compound  symmetry  case  theory  result
Ag2GeS3  Cmc21  Mn at the Ge position  the study of a defect (r²SCAN, along one configuration coordinate)  width of the defect's emission band at half its height, at 300 K 0.18 eV
chalcopyrite-type zinc germanium diphosphide  -  Mn at the Ge position  the study of a defect (r²SCAN, along one configuration coordinate)  width of the defect's emission band at half its height, at 300 K 0.16 eV
Hf2CN4  P-3m1  Ti at the Hf position  the study of a defect (r²SCAN, along one configuration coordinate)  width of the defect's emission band at half its height, at 300 K 0.56 eV; defect's Huang-Rhys factor 9.7
CdAg2SiSe3S  Cm  P at the S position  the study of a defect (r²SCAN+rVV10, along one configuration coordinate)  width of the defect's emission band at half its height, at 300 K 0.26 eV; defect's Huang-Rhys factor 8.3